{"compound": "Li4Co3Sn5O16", "space_group": "Cm", "method": "r2SCAN", "remark": "another spin order may be lower", "net magnetic moment [μB/formula unit]": 3.00}
{"compound": "Ta2O5", "space_group": "C2", "method": "HSE06", "net moment [μB/formula unit]": 0.00}
{"compound": "K2NiVBr6", "space_group": "P21/c", "method": "r²SCAN+U", "magnetic moment [μB/formula unit]": 5.0}
{"compound": "TiMnAu6", "space_group": "P4/mmm", "method": "LAK", "remark": "another spin order may be lower", "net moment per formula unit [μB]": 6.29}
{"compound": "BiFe3O6", "space_group": "C2/c", "method": "r²SCAN+U+rVV10", "net magnetic moment [μB/formula unit]": 0.00}
{"compound": "SrFeO2", "space_group": "P4/mmm", "method": "LDA", "remark": "other calculations of this phase find no net moment", "net magnetic moment [μB/formula unit]": 2.57}
{"compound": "Tl3GaCl6", "space_group": "P21/c", "method": "PBE", "total moment μ_tot [μB per formula unit]": 0.00}
{"compound": "CdZnGe2P4", "space_group": "I-4", "method": "HSE06", "magnetic moment per formula unit [μB]": 0.00}
{"compound": "TbB6", "space_group": "Pm-3m", "method": "PBEsol+SOC", "remark": "another spin order may be lower", "total magnetic moment [μB/formula unit]": 5.57}
{"compound": "DyNi2B2C", "space_group": "I4/mmm", "method": "r2SCAN", "remark": "4f moments left out", "total spin moment [μB per formula unit]": 0.00}
{"compound": "Na4TiO4", "space_group": "P-1", "method": "r2SCAN", "magnetic moment [μB per formula unit]": 0.00}
{"compound": "KLiBi2S4", "space_group": "Cmcm", "method": "r²SCAN+rVV10", "magnetic moment per formula unit [μB]": 0.00}